DFT results

* trigonal Cu2BaGeS4 in P3_121, Ba_Cu defect: r²SCAN with HSE06 band edges (remark: further charges may be stable) spectral width of the emission at room temperature (h⁺ capture, initial q = -1) 0.38 eV
* BaHfGeO5 in C2/c: r²SCAN ⟨V_Bader⟩(Ba) 23.5 Å3, ⟨V_Bader⟩(Hf) 10.1 Å3, ⟨V_Bader⟩(Ge) 8.1 Å3, ⟨V_Bader⟩(O) 15.4 Å3
* orthorhombic GaIr3Y4 in Pmm2: r²SCAN 4d-projected local density of states at the Fermi level per eV per yttrium atom 0.53, 5d-projected local density of states at the Fermi level per eV per iridium atom 0.35, 4s-projected local density of states at the Fermi level per eV per gallium atom 0.026, 4p-projected local density of states at the Fermi level per eV per gallium atom 0.77
* cubic Co5NiS8 in F-43m: r²SCAN E_f -0.5 eV per atom
* hexagonal Pd2Ni3La in P6/mmm: r²SCAN real part of the relative permittivity at 633 nm -2.8, imaginary dielectric function ε2(633 nm) 22
* tetragonal SnCdTl2S4 in I-42m, temperature: 300 K: r²SCAN+rVV10 median group velocity vg of the heat carriers in the direction of maximum thermal conductivity 2.4 km s⁻¹, median τ of heat-carrying phonons along the κ_max direction 1.6 ps
* rhombohedral Cs2PaB2O6 in R-3m: r²SCAN Pa spin moment magnitude (with SOC) 0.74 Bohr magnetons
* monoclinic Sc3Sb2Te in C2/m, ordered C2/m structure: SCAN+rVV10 (remark: doubtful: it includes the strain energy of another functional's geometry) E_f -1.1 eV per atom
* ZrCoSiH in P4/nmm: HSE06 calculated VBM–CBM gap 0.0 eV
* SnSi2 in I41/amd, -2.25% biaxial strain in the (001) plane: r²SCANh (remark: doubtful) calculated VBM–CBM gap 0.6 eV
* CsSbF4 in Pbam, O on F's site, site 4h at 0.16 0.1 0.5: r²SCAN with HSE06 band edges number of unpaired spins in charge state +1 0.00, number of unpaired spins in charge state 0 1, number of unpaired spins in charge state -1 0.00
* FeSbO4 in I-4m2: r²SCAN+U shifted to the HSE06 gap no(589 nm) 2.08, index of refraction for c-polarized light (589 nm) 2.06
* monoclinic Al2CaBa2P4 in C2/m, K_Ba defect: HSE06 E(−/0) - E_VBM 0.04 eV, E_CBM - E(−/0) 0.97 eV
* rhombohedral Zn2Hg3SeTe4 in R3m: r²SCAN lowest optical-branch frequency at the BZ center (negative for an imaginary mode) 17.17 cm⁻¹
* trigonal Zn2SeS in P3m1, v_Se defect: HSE06 E(0/2+) - E_VBM 1.17 eV, E_CBM - E(0/2+) 1.49 eV, E(2−/0) - E_VBM 2.64 eV, E_CBM - E(2−/0) 0.01 eV
* orthorhombic BaPd(010) on tetragonal BaTiO3(100): r²SCAN+rVV10 shortest nearest-neighbor distance across the interface 2.70 Å, interface dipole -2.05 eV
* Hf2ZrSe6 in C2/m: r²SCAN+rVV10 calculated SOC-corrected minimum direct gap 0.56 eV
* orthorhombic ZnIr3Y3 in Cmcm: r²SCAN density of states at the Fermi level with spin-orbit coupling 0.57 per eV per atom, cohesive energy Ec including the spin-orbit interaction 5.52 eV per atom
* fluorite cadmium fluoride, -2.25% strain along [111], no Poisson relaxation: G0W0+BSE lowest direct exciton binding energy 0.702 eV, index of refraction at 589 nm (excitons included) 1.625 [measured: unstrained CdF2 (C1 (fluorite), Fm-3m): refractive index 1.56 (at 589 nm)]
* double perovskite lanthanum zinc titanate, Zn_Ti defect, in the growth regime where the defect forms most readily: r²SCAN with HSE06 band edges defect formation energy E^f for a mid-gap Fermi level -0.31 eV
* orthorhombic RhBaP in Cmce: r²SCAN hyperbolic spectral bandwidth Δ(ħω) 0.00 eV, average interband ε₂ between 800 and 2500 nm 16
* monoclinic GaAlSc2N4 in C2/m: DD-RSH-CAM calculated VBM–CBM gap 2.7 eV
* monoclinic Rh2MgCa8 in C2/m: r²SCAN hyperbolic spectral bandwidth Δ(ħω) 0.00 eV, average interband ε₂ between 800 and 2500 nm 31
* orthorhombic SnCoZnO4 in Imma: r²SCAN+U lattice vibrational free energy at 50 K 64 meV per atom, lattice vibrational free energy at 100 K 63 meV per atom, lattice vibrational free energy at 200 K 54 meV per atom, lattice vibrational free energy at 298 K 38 meV per atom, lattice vibrational free energy at 600 K -48 meV per atom, lattice vibrational free energy at 1000 K -218 meV per atom